| formula | space group | theory | width of the energy range where the principal components of Re ε differ in sign [eV] | average interband contribution to Im(ε) in the 800–2500 nm range |
|---|---|---|---|---|
| RuCuAl2 | #123 | r2SCAN meta-GGA | 0.00 | 16 |
| HfZn2 | #194 | r2SCAN meta-GGA | 0.00 | 38 |
| LaSn2Sb2 | #63 | r2SCAN+rVV10 | 0.26 | 43 |
| NiGa3 | Cmcm | r2SCAN meta-GGA | 0.00 | 47 |
| LaPdSn3 | #107 | r2SCAN meta-GGA | 0.00 | 39 |
| Na2PdP | #63 | r2SCAN meta-GGA | 0.44 | 6.8 |
| SrRhGa2 | #166 | r2SCAN meta-GGA | 0.60 | 27 |
| Ba2Ag2Au3 | #63 | r2SCAN meta-GGA | 0.00 | 30 |
| CuAgZn2 | #123 | r2SCAN meta-GGA | 0.00 | 17 |
| SrCu3Al2 | #63 | r2SCAN meta-GGA | 0.00 | 36 |
| La2Pt4Ga3Ge | #115 | r2SCAN meta-GGA | 0.00 | 42 |
| SrIn4Sn | #191 | r2SCAN meta-GGA | 0.00 | 67 |